ZnAl2S4 [Fd-3m], Mg on Al's site, in the growth that favours it most by r2SCAN with HSE06 band edges (remark: further charges may be stable) => defect formation energy ΔH_D,q (q = 0, E_F = E_V) 1.52 eV, defect formation energy ΔH_D,q (q = -1, E_F = E_V) 1.95 eV
BaCl2·H2O [Pnma, #62], sulfur at the chlorine position, 4c site at fractional coordinates (0.38, 0.25, 0.83), growth optimized for forming this defect by r2SCAN with HSE06 band edges (remark: further charges may be stable) => defect formation energy ΔH_D,q (q = +3, E_F = E_V) -0.10 eV, defect formation energy ΔH_D,q (q = 0, E_F = E_V) 3.41 eV, defect formation energy ΔH_D,q (q = -1, E_F = E_V) 5.84 eV
BaSi(PO4)2 [C2/m, #12], missing barium atom, in the growth environment that most promotes this defect by r2SCAN with HSE06 band edges => defect formation energy ΔH_D,q (q = -1, E_F = E_V) 4.83 eV, defect formation energy ΔH_D,q (q = -2, E_F = E_V) 6.71 eV
B1 SrTe, fluorine at the tellurium position, in the growth environment that most promotes this defect by r2SCAN+rVV10 with HSE06 band edges (remark: further charges may be stable) => defect formation energy ΔH_D,q (q = +1, E_F = E_V) -0.80 eV, defect formation energy ΔH_D,q (q = -1, E_F = E_V) 4.13 eV
BaThBr6 [Pmma], interstitial H, in the growth that favours it most by r2SCAN+rVV10 with HSE06 band edges => defect formation energy ΔH_D,q (q = +1, E_F = E_V) -0.34 eV, defect formation energy ΔH_D,q (q = 0, E_F = E_V) 2.71 eV, defect formation energy ΔH_D,q (q = -1, E_F = E_V) 4.20 eV
Ba2Y(CO3)2F3 [Pbcn, #60], hydrogen in an interstitial position, in the growth environment that most promotes this defect by r2SCAN with HSE06 band edges => defect formation energy ΔH_D,q (q = +1, E_F = E_V) -1.77 eV, defect formation energy ΔH_D,q (q = -1, E_F = E_V) 5.74 eV
Si2SeS3 [Cm, #8], hydrogen in an interstitial position, in the growth environment that most promotes this defect by r2SCAN+rVV10 with HSE06 band edges => defect formation energy ΔH_D,q (q = +1, E_F = E_V) 0.26 eV, defect formation energy ΔH_D,q (q = 0, E_F = E_V) 2.70 eV, defect formation energy ΔH_D,q (q = -1, E_F = E_V) 4.23 eV
Ge(SO3)2 [P21/c], interstitial Ge, in the growth that favours it most by r2SCAN with HSE06 band edges (remark: further charges may be stable) => defect formation energy ΔH_D,q (q = +2, E_F = E_V) -1.35 eV, defect formation energy ΔH_D,q (q = +1, E_F = E_V) 2.20 eV, defect formation energy ΔH_D,q (q = 0, E_F = E_V) 4.95 eV
Ga2TeS2 [I41md, #109], fluorine at the sulfur position, in the growth environment that most promotes this defect by r2SCAN+rVV10 with HSE06 band edges => defect formation energy ΔH_D,q (q = +1, E_F = E_V) 0.08 eV, defect formation energy ΔH_D,q (q = 0, E_F = E_V) 1.95 eV, defect formation energy ΔH_D,q (q = -1, E_F = E_V) 3.11 eV, defect formation energy ΔH_D,q (q = -2, E_F = E_V) 6.21 eV, defect formation energy ΔH_D,q (q = -3, E_F = E_V) 9.25 eV
CdSiAsP [I212121, #24], carbon at the arsenic position, in the growth environment that most promotes this defect by r2SCAN with HSE06 band edges (remark: further charges may be stable) => defect formation energy ΔH_D,q (q = -1, E_F = E_V) 2.90 eV
BaCa(CO3)2 [P321, #150], chlorine at the oxygen position, at (0.18, 0.65, 0.18), Wyckoff 6g, synthesis conditions most conducive to this defect by r2SCAN with HSE06 band edges => defect formation energy ΔH_D,q (q = +1, E_F = E_V) 0.06 eV, defect formation energy ΔH_D,q (q = 0, E_F = E_V) 3.34 eV, defect formation energy ΔH_D,q (q = -1, E_F = E_V) 6.25 eV
MgZnSe2 [Pmc21, #26], missing selenium atom, 2a position (0, 0.17, 0.38), optimal growth conditions for forming this defect by r2SCAN+rVV10 with HSE06 band edges => defect formation energy ΔH_D,q (q = +2, E_F = E_V) -0.76 eV, defect formation energy ΔH_D,q (q = 0, E_F = E_V) 2.54 eV, defect formation energy ΔH_D,q (q = -1, E_F = E_V) 5.31 eV, defect formation energy ΔH_D,q (q = -2, E_F = E_V) 8.36 eV